Simulation summary

We ran DFT-r2SCAN on YZr [Pbcm] and found that its formation energy is 0.06 eV/atom.

We ran AM05 on Sn<sub>3</sub>Ge<sub>8</sub>Si [P3m1] and found that its formation energy is 0.07 eV/atom.

We ran DFT-r2SCAN on Ti2TaGe3 [Cmmm] and found that its formation energy is -0.36 eV/atom.

We ran DFT-r2SCAN on La<sub>2</sub>MgTiO<sub>6</sub> [P2<sub>1</sub>/c] (nonmagnetic calculation) and found that its formation energy is -3.57 eV/atom.